## Eu4P2I3 (P-3m1)
r2SCAN+rVV10 results
energy above hull: 0.0 meV/atom
cohesive energy: 4.02 eV/atom
states at Fermi level: 1.32 per eV per atom
unenhanced Sommerfeld coefficient: 27.99 mJ/(mol K²)
density: 5.86 g/cm³
formation energy with spin-orbit coupling: -1.686 eV/atom

## LaFe2GeSi (I4mm)
r2SCAN results
energy above hull: 72 meV/atom
cohesive energy: 4.82 eV/atom
states at Fermi level: 0.43 per eV per atom
unenhanced Sommerfeld coefficient: 5.05 mJ/(mol K²)
density: 6.58 g/cm³

## Rb3CaAs2O6 (P-3m1)
r2SCAN results
energy above hull: 64 meV/atom
cohesive energy: 4.19 eV/atom
states at Fermi level: 0.38 per eV per atom
unenhanced Sommerfeld coefficient: 10.8 mJ/(mol K²)
density: 3.90 g/cm³

## Y2NiRh3 (P6_3/mmc)
r2SCAN results
energy above hull: 51 meV/atom
cohesive energy: 5.52 eV/atom
states at Fermi level: 0.60 per eV per atom
unenhanced Sommerfeld coefficient: 8.46 mJ/(mol K²)
density: 8.84 g/cm³

## Ti3ZnGa4 (Pmna)
r2SCAN results
energy above hull: 68 meV/atom
cohesive energy: 3.77 eV/atom
states at Fermi level: 0.48 per eV per atom
unenhanced Sommerfeld coefficient: 9.04 mJ/(mol K²)
density: 6.57 g/cm³

## Sn2SbSe4 (Fdd2)
r2SCAN+rVV10 results
energy above hull: 85 meV/atom
cohesive energy: 3.25 eV/atom
states at Fermi level: 0.24 per eV per atom
unenhanced Sommerfeld coefficient: 3.92 mJ/(mol K²)
density: 5.70 g/cm³
formation energy with spin-orbit coupling: -0.310 eV/atom

## CuAg2Zn5 (I4/mmm)
r2SCAN results
energy above hull: 34 meV/atom
cohesive energy: 2.17 eV/atom
states at Fermi level: 0.21 per eV per atom
unenhanced Sommerfeld coefficient: 4.00 mJ/(mol K²)
density: 8.77 g/cm³

## Sc5CoPd2 (Pbam)
r2SCAN results
energy above hull: 51 meV/atom
cohesive energy: 4.65 eV/atom
states at Fermi level: 0.58 per eV per atom
unenhanced Sommerfeld coefficient: 10.96 mJ/(mol K²)
density: 5.48 g/cm³

## Cu5ZnGa2 (I4/mmm)
r2SCAN results
energy above hull: 35 meV/atom
cohesive energy: 3.41 eV/atom
states at Fermi level: 0.26 per eV per atom
unenhanced Sommerfeld coefficient: 4.96 mJ/(mol K²)
density: 8.71 g/cm³

## Y2RhZn6 (P-3m1)
r2SCAN results
energy above hull: 57 meV/atom
cohesive energy: 2.94 eV/atom
states at Fermi level: 0.57 per eV per atom
unenhanced Sommerfeld coefficient: 12.15 mJ/(mol K²)
density: 7.14 g/cm³

## FeCo4Pt3 (Immm)
r2SCAN results
energy above hull: 42 meV/atom
cohesive energy: 5.24 eV/atom
states at Fermi level: 0.64 per eV per atom
unenhanced Sommerfeld coefficient: 12.08 mJ/(mol K²)
density: 14.13 g/cm³
formation energy with spin-orbit coupling: -0.153 eV/atom

## CaLa3In2 (Pmma)
r2SCAN results
energy above hull: 3 meV/atom
cohesive energy: 3.64 eV/atom
states at Fermi level: 0.36 per eV per atom
unenhanced Sommerfeld coefficient: 5.04 mJ/(mol K²)
density: 5.80 g/cm³

## Ta3WMn2 (P4/mmm)
r2SCAN results
energy above hull: 57 meV/atom
cohesive energy: 6.45 eV/atom
states at Fermi level: 0.67 per eV per atom
unenhanced Sommerfeld coefficient: 9.54 mJ/(mol K²)
density: 15.32 g/cm³
formation energy with spin-orbit coupling: -0.074 eV/atom

## CaNi2Sb2 (I4/mmm)
r2SCAN results
energy above hull: 35 meV/atom
cohesive energy: 3.81 eV/atom
states at Fermi level: 0.45 per eV per atom
unenhanced Sommerfeld coefficient: 5.25 mJ/(mol K²)
density: 6.60 g/cm³
formation energy with spin-orbit coupling: -0.512 eV/atom

## AlB2-type ytterbium diboride (YbB2)
r2SCAN results
energy above hull: 16 meV/atom
cohesive energy: 5.30 eV/atom
states at Fermi level: 1.57 per eV per atom
unenhanced Sommerfeld coefficient: 11.13 mJ/(mol K²)
density: 9.32 g/cm³
formation energy with spin-orbit coupling: -0.544 eV/atom
experiment: density = 9.47 g/cm³ (hexagonal, theoretical (X-ray) density)

## La3Ni4Ge4 (Immm)
r2SCAN results
energy above hull: 0.0 meV/atom
cohesive energy: 4.91 eV/atom
states at Fermi level: 0.76 per eV per atom
unenhanced Sommerfeld coefficient: 19.7 mJ/(mol K²)
density: 7.35 g/cm³

## Li2MgPd2In2 (R-3m)
r2SCAN results
energy above hull: 0.0 meV/atom
cohesive energy: 3.13 eV/atom
states at Fermi level: 0.28 per eV per atom
unenhanced Sommerfeld coefficient: 4.55 mJ/(mol K²)
density: 6.70 g/cm³

## Ag5In2Sn (I4/mmm)
r2SCAN results
energy above hull: 96 meV/atom
cohesive energy: 2.75 eV/atom
states at Fermi level: 0.29 per eV per atom
unenhanced Sommerfeld coefficient: 5.52 mJ/(mol K²)
density: 9.31 g/cm³
formation energy with spin-orbit coupling: 0.049 eV/atom

## Zr3MnSi2 (Pnma)
r2SCAN results
energy above hull: 123 meV/atom
cohesive energy: 5.61 eV/atom
states at Fermi level: 0.56 per eV per atom
unenhanced Sommerfeld coefficient: 7.92 mJ/(mol K²)
density: 5.92 g/cm³

## AcTi4S8 (R-3m)
r2SCAN results
energy above hull: 17 meV/atom
cohesive energy: 5.29 eV/atom
states at Fermi level: 0.53 per eV per atom
unenhanced Sommerfeld coefficient: 16.4 mJ/(mol K²)
density: 3.82 g/cm³
formation energy with spin-orbit coupling: -1.762 eV/atom

## CaFe2In9 (P6/mmm)
r2SCAN results
energy above hull: 118 meV/atom
cohesive energy: 2.78 eV/atom
states at Fermi level: 0.34 per eV per atom
unenhanced Sommerfeld coefficient: 9.7 mJ/(mol K²)
density: 6.97 g/cm³

## Nb12ZnSn3 (Pmmm)
r2SCAN results
energy above hull: 35 meV/atom
cohesive energy: 5.69 eV/atom
states at Fermi level: 1.44 per eV per atom
unenhanced Sommerfeld coefficient: 54.4 mJ/(mol K²)
density: 8.73 g/cm³
formation energy with spin-orbit coupling: -0.159 eV/atom

## Sr3Ni2Ge4 (C2/m)
r2SCAN results
energy above hull: 30 meV/atom
cohesive energy: 3.94 eV/atom
states at Fermi level: 0.38 per eV per atom
unenhanced Sommerfeld coefficient: 8.19 mJ/(mol K²)
density: 5.34 g/cm³

## Sc5Pd6Cu (Immm)
r2SCAN results
energy above hull: 45 meV/atom
cohesive energy: 4.85 eV/atom
states at Fermi level: 0.60 per eV per atom
unenhanced Sommerfeld coefficient: 17.0 mJ/(mol K²)
density: 7.53 g/cm³

## NiPtSi (Pnma)
r2SCAN results
energy above hull: 63 meV/atom
cohesive energy: 5.59 eV/atom
states at Fermi level: 0.54 per eV per atom
unenhanced Sommerfeld coefficient: 3.78 mJ/(mol K²)
density: 11.25 g/cm³
formation energy with spin-orbit coupling: -0.577 eV/atom

## Ba2Zn3Sb2O2 (I4/mmm)
r2SCAN results
energy above hull: 65 meV/atom
cohesive energy: 3.48 eV/atom
states at Fermi level: 0.03 per eV per atom
unenhanced Sommerfeld coefficient: 0.54 mJ/(mol K²)
density: 6.43 g/cm³
formation energy with spin-orbit coupling: -1.340 eV/atom

## Rh4Zn (I4/m)
r2SCAN results
energy above hull: 29 meV/atom
cohesive energy: 4.79 eV/atom
states at Fermi level: 0.91 per eV per atom
unenhanced Sommerfeld coefficient: 10.70 mJ/(mol K²)
density: 11.61 g/cm³

## La3MgCo8 (R3m)
r2SCAN results
energy above hull: 127 meV/atom
cohesive energy: 4.20 eV/atom
states at Fermi level: 0.62 per eV per atom
unenhanced Sommerfeld coefficient: 17.6 mJ/(mol K²)
density: 7.80 g/cm³

## Ba3Lu2TcO9 (P-3m1)
r2SCAN results
energy above hull: 0.0 meV/atom
cohesive energy: 6.12 eV/atom
states at Fermi level: 0.14 per eV per atom
unenhanced Sommerfeld coefficient: 4.8 mJ/(mol K²)
density: 7.50 g/cm³

## Fe5Pd6Pt (Immm)
r2SCAN results
energy above hull: 32 meV/atom
cohesive energy: 4.62 eV/atom
states at Fermi level: 0.59 per eV per atom
unenhanced Sommerfeld coefficient: 16.6 mJ/(mol K²)
density: 11.02 g/cm³
formation energy with spin-orbit coupling: -0.148 eV/atom

## Y3Pd2CuAl3 (P-62m)
r2SCAN results
energy above hull: 0.0 meV/atom
cohesive energy: 4.69 eV/atom
states at Fermi level: 0.50 per eV per atom
unenhanced Sommerfeld coefficient: 10.62 mJ/(mol K²)
density: 5.91 g/cm³

## TiRhGa (P63/mmc)
r2SCAN results
energy above hull: 19 meV/atom
cohesive energy: 5.11 eV/atom
states at Fermi level: 0.34 per eV per atom
unenhanced Sommerfeld coefficient: 2.43 mJ/(mol K²)
density: 8.40 g/cm³